First-principles data

According to r2SCAN+U+rVV10, Br₃I₃W₂ in P-62m has a net moment of 0.00 μB/formula unit. According to PBE, LiSr2Mg2N3 in C2/c has a net moment of 0.00 μB/formula unit. At the r2SCAN level, Al₅OsRe₃W in P4mm shows a net moment of 0.00 μB/formula unit. According to r2SCAN+U, Pt2VO6 in C2/m (remark: the magnetic order is undecided) has a net moment of 0.00 μB/formula unit. According to r2SCAN+rVV10, MnPd8 in I4/mmm has a net moment of 6.76 μB/formula unit. At the r2SCAN level, strontium dibromide in P2₁/c shows a net moment of 0.00 μB/formula unit. According to HSE06, Ge₂HfLu₄O₁₂ in Pmmn has a net moment of 0.00 μB/formula unit. According to r2SCAN, Ca3ZnSn2 in Pnma has a net moment of 0.25 μB/formula unit. According to r2SCAN, AlAsGe₁₃Hf₆O₄₂ in P1 has a net moment of 0.00 μB/formula unit. According to PBE, GeO₃Ti in C2/m has a net moment of 0.00 μB/formula unit. At the r2SCAN+U level, FeGeMoO₆ in P4₂nm shows a net moment of 0.00 μB/formula unit. At the r2SCAN level, B₃Ti₂ in Cmcm shows a net moment of 0.00 μB/formula unit. According to r2SCAN+rVV10, K₂PtS₂ in Immm has a net moment of 0.00 μB/formula unit. According to r2SCAN, BNaPd₃ in P6/mmm has a net moment of 0.00 μB/formula unit. According to r2SCAN+rVV10, Mg₂O₅Te in Cmcm has a net moment of 0.00 μB/formula unit. At the PBEsol level, Ti3MnFe2 in P4/mmm (remark: doubtful) shows a net moment of 0.38 μB/formula unit. At the r2SCAN level, N₃Y₂Zr₂ in R-3m shows a net moment of 0.00 μB/formula unit. According to HSE06+D3, AsSi₂ in R-3 has a net moment of 0.00 μB/formula unit. According to HSE12, FeMnNi₂ in Pmm2 (remark: another spin order may be lower) has a net moment of 8.21 μB/formula unit. At the r2SCAN level, Mn₂SnV₅ in I4/mmm shows a net moment of 0.53 μB/formula unit. At the r2SCAN+U level, F₅PuRb₂ in Pnma shows a net moment of 0.00 μB/formula unit. At the PBEsol level, NbSe₄V in Cmmm shows a net moment of 0.48 μB/formula unit. According to r2SCAN, BaF₇FeIn in C2/c (remark: another spin order may be lower) has a net moment of 4.0 μB/formula unit. At the HSEsol level, CaCuO₇P₂ in P2₁/c (remark: in its own antiferromagnetic order) shows a net moment of 0.00 μB/formula unit. At the rev-vdW-DF2 level, rutile vanadium(IV) oxide in P4₂/mnm shows a net moment of 1.00 μB/formula unit. At the r2SCAN+rVV10 level, GdMnS₃Tl in Cmcm shows a net moment of 0.00 μB/formula unit. According to WC, Mn2FeCoNi12 in I4/mmm (remark: another spin order may be lower) has a net moment of 18.40 μB/formula unit. According to WC, Mn₃Pb in P6₃/mmc (remark: another spin order may be lower) has a net moment of 10.83 μB/formula unit. At the HSE06 level, Cd₂HgTe₃ in Cc shows a net moment of 0.00 μB/formula unit. According to PBEsol, Al₄Gd₂PdSi₂ in I4/mmm (remark: another spin order may be lower) has a net moment of 13.99 μB/formula unit. According to r2SCAN+rVV10, Ba₂InSe₅Sm in Cmc2₁ (remark: 4f moments left out) has a net moment of 0.00 μB/formula unit. According to r2SCAN+U, NiO₂Rb in I-42d has a net moment of 0.00 μB/formula unit.